{"compound": "trigonal Cu1 Fe2 O9 Sr3", "space_group": "P3̄m1, #164", "method": "r2SCAN+U", "shear modulus [GPa]": 86.7, "Young's modulus [GPa]": 219, "Poisson ratio": 0.26, "density [g/cm³]": 5.71, "hydrostatic bulk modulus [GPa]": 154, "universal anisotropy index": 0.10}
{"compound": "rhombohedral O6 Pb1 Re2", "space_group": "R3̄m, #166", "method": "r²SCAN", "shear modulus [GPa]": 69, "Young's modulus [GPa]": 174}
{"compound": "rhombohedral Ir1 Pt1 Te3", "space_group": "R3̄m, #166", "method": "r2SCAN+rVV10", "shear modulus [GPa]": 28, "Young's modulus [GPa]": 74}
{"compound": "orthorhombic Ca1 Ir1 Sb1", "space_group": "Pnma, #62", "method": "r²SCAN", "shear modulus [GPa]": 38.6, "Young's modulus [GPa]": 103, "Poisson ratio": 0.34, "density [g/cm³]": 9.07, "hydrostatic bulk modulus [GPa]": 103, "universal anisotropy index": 0.45}
{"compound": "tetragonal Sb1 Y1 Zr1", "space_group": "P4/nmm, #129", "method": "r2SCAN+rVV10", "shear modulus [GPa]": 44.4, "Young's modulus [GPa]": 114, "Poisson ratio": 0.29, "density [g/cm³]": 6.61, "hydrostatic bulk modulus [GPa]": 89.0, "universal anisotropy index": 0.96}
{"compound": "hexagonal Al2 La1 Pt3", "space_group": "P6/mmm, #191", "method": "r²SCAN", "shear modulus [GPa]": 81.3, "Young's modulus [GPa]": 208, "Poisson ratio": 0.28, "density [g/cm³]": 11.9, "hydrostatic bulk modulus [GPa]": 158, "universal anisotropy index": 0.06}
{"compound": "hexagonal S1 Si2 Ti6", "space_group": "P6̄2m, #189", "method": "r²SCAN", "shear modulus [GPa]": 78.7, "Young's modulus [GPa]": 202, "Poisson ratio": 0.28, "density [g/cm³]": 4.60, "hydrostatic bulk modulus [GPa]": 154, "universal anisotropy index": 0.71}
{"compound": "PdAuZn", "space_group": "Cm", "method": "r²SCAN", "shear modulus [GPa]": 43.9, "Young's modulus [GPa]": 120, "Poisson ratio": 0.37, "density [g/cm³]": 13.3, "hydrostatic bulk modulus [GPa]": 154, "universal anisotropy index": 1.1}
{"compound": "cubic As2 Sb2 Th3", "space_group": "I2₁3, #199", "method": "r2SCAN+rVV10", "shear modulus [GPa]": 50, "Young's modulus [GPa]": 128}
{"compound": "Mg4PdPtSi2", "space_group": "P-6m2", "method": "r²SCAN", "shear modulus [GPa]": 61.8, "Young's modulus [GPa]": 153, "Poisson ratio": 0.24, "density [g/cm³]": 5.57, "hydrostatic bulk modulus [GPa]": 94.4, "universal anisotropy index": 0.25}
{"compound": "AgZn2F5", "space_group": "Cmcm", "method": "r²SCAN", "shear modulus [GPa]": 21.0, "Young's modulus [GPa]": 57.6, "Poisson ratio": 0.37, "density [g/cm³]": 5.38, "hydrostatic bulk modulus [GPa]": 67.0, "universal anisotropy index": 0.84}
{"compound": "tetragonal Cu1 Ir3 La2 Si4", "space_group": "P4̄m2, #115", "method": "r²SCAN", "shear modulus [GPa]": 46.5, "Young's modulus [GPa]": 127, "Poisson ratio": 0.37, "density [g/cm³]": 9.70, "hydrostatic bulk modulus [GPa]": 157, "universal anisotropy index": 1.7}
{"compound": "orthorhombic O12 Ti3 W2", "space_group": "Pbcn, #60", "method": "r²SCAN", "shear modulus [GPa]": 32, "Young's modulus [GPa]": 81}
{"compound": "SrCa5Mn4Ga2O16", "space_group": "Pm", "method": "r2SCAN+U", "shear modulus [GPa]": 63.7, "Young's modulus [GPa]": 168, "Poisson ratio": 0.32, "density [g/cm³]": 4.58, "hydrostatic bulk modulus [GPa]": 152, "universal anisotropy index": 0.61}
{"compound": "orthorhombic Ge4 Ni4 Sc2 Y1", "space_group": "Immm, #71", "method": "r²SCAN", "shear modulus [GPa]": 86.3, "Young's modulus [GPa]": 213, "Poisson ratio": 0.24, "density [g/cm³]": 6.89, "hydrostatic bulk modulus [GPa]": 135, "universal anisotropy index": 0.06}
{"compound": "half-Heusler ZrNiSb", "method": "r²SCAN", "shear modulus [GPa]": 61, "Young's modulus [GPa]": 158}
{"compound": "trigonal Al2 Ga1 P3", "space_group": "P3m1, #156", "method": "r2SCAN+rVV10", "shear modulus [GPa]": 53, "Young's modulus [GPa]": 133}
{"compound": "C1b MnCoSb", "method": "r²SCAN", "shear modulus [GPa]": 61.1, "Young's modulus [GPa]": 153, "Poisson ratio": 0.25, "density [g/cm³]": 7.84, "hydrostatic bulk modulus [GPa]": 103, "universal anisotropy index": 0.00}
{"compound": "rhombohedral Mo1 V6", "space_group": "R3̄, #148", "method": "r²SCAN", "shear modulus [GPa]": 45.7, "Young's modulus [GPa]": 128, "Poisson ratio": 0.40, "density [g/cm³]": 7.02, "hydrostatic bulk modulus [GPa]": 205, "universal anisotropy index": 1.3}
{"compound": "pyrite PtN₂", "method": "r²SCAN", "shear modulus [GPa]": 205, "Young's modulus [GPa]": 506}
{"compound": "Co8Ni", "space_group": "I4/mmm", "method": "r²SCAN", "shear modulus [GPa]": 103, "Young's modulus [GPa]": 265, "Poisson ratio": 0.28, "density [g/cm³]": 9.04, "hydrostatic bulk modulus [GPa]": 205, "universal anisotropy index": 1.4}
{"compound": "hexagonal Ca6 N5 Ni1", "space_group": "P6₃/mcm, #193", "method": "r²SCAN", "shear modulus [GPa]": 36.1, "Young's modulus [GPa]": 94.8, "Poisson ratio": 0.31, "density [g/cm³]": 3.05, "hydrostatic bulk modulus [GPa]": 84.6, "universal anisotropy index": 0.47}
{"compound": "orthorhombic Mg2 O5 W1", "space_group": "Cmcm, #63", "method": "r²SCAN", "shear modulus [GPa]": 63, "Young's modulus [GPa]": 163}
{"compound": "orthorhombic In1 Ni2 Sc6", "space_group": "Immm, #71", "method": "r²SCAN", "shear modulus [GPa]": 32.3, "Young's modulus [GPa]": 84.9, "Poisson ratio": 0.32, "density [g/cm³]": 4.52, "hydrostatic bulk modulus [GPa]": 76.5, "universal anisotropy index": 0.28}
{"compound": "AuNbS2", "space_group": "P-6m2", "method": "r²SCAN", "shear modulus [GPa]": 48.7, "Young's modulus [GPa]": 128, "Poisson ratio": 0.31, "density [g/cm³]": 7.82, "hydrostatic bulk modulus [GPa]": 103, "universal anisotropy index": 2.2}
{"compound": "monoclinic In2 Si1 Te6", "space_group": "C2/c, #15", "method": "r2SCAN+rVV10", "shear modulus [GPa]": 10.5, "Young's modulus [GPa]": 26.0, "Poisson ratio": 0.24, "density [g/cm³]": 5.04, "hydrostatic bulk modulus [GPa]": 11.4, "universal anisotropy index": 3.3}
{"compound": "hexagonal B4 Y1 Zr1", "space_group": "P6/mmm, #191", "method": "r²SCAN", "shear modulus [GPa]": 201, "Young's modulus [GPa]": 453, "Poisson ratio": 0.13, "density [g/cm³]": 5.55, "hydrostatic bulk modulus [GPa]": 202, "universal anisotropy index": 0.07}
{"compound": "BiAsSe", "space_group": "Pnma", "method": "r2SCAN+rVV10", "shear modulus [GPa]": 25.2, "Young's modulus [GPa]": 61.0, "Poisson ratio": 0.21, "density [g/cm³]": 7.60, "hydrostatic bulk modulus [GPa]": 32.4, "universal anisotropy index": 0.83}
{"compound": "HfFe6Ge4Si2", "space_group": "P6/mmm", "method": "r²SCAN", "shear modulus [GPa]": 97.1, "Young's modulus [GPa]": 241, "Poisson ratio": 0.24, "density [g/cm³]": 8.23, "hydrostatic bulk modulus [GPa]": 153, "universal anisotropy index": 0.18}
{"compound": "α-WO₃", "space_group": "P4/nmm, #129", "method": "r²SCAN", "shear modulus [GPa]": 97.7, "Young's modulus [GPa]": 245, "Poisson ratio": 0.25, "density [g/cm³]": 6.90, "hydrostatic bulk modulus [GPa]": 149, "universal anisotropy index": 2.4, "experiment": "WO3 (P21/c): density 7.16 g/cm³ (specific gravity), bulk modulus 27 GPa"}
{"compound": "Sr2AuSb", "space_group": "Fm-3m", "method": "r2SCAN+rVV10", "shear modulus [GPa]": 25.7, "Young's modulus [GPa]": 64.3, "Poisson ratio": 0.25, "density [g/cm³]": 6.82, "hydrostatic bulk modulus [GPa]": 42.8, "universal anisotropy index": 0.36}
{"compound": "tetragonal Pd1 Tl2", "space_group": "I4/mcm, #140", "method": "r²SCAN", "shear modulus [GPa]": 16.8, "Young's modulus [GPa]": 46.5, "Poisson ratio": 0.38, "density [g/cm³]": 12.7, "hydrostatic bulk modulus [GPa]": 65.5, "universal anisotropy index": 0.56}